DFT results

compound & functional & energy from the start [eV] \\
\hline
Si: the Si(001) surface with 1 B, 2 Cl and 1 H added, structure 203e79 & PBEsol & -1.20 \\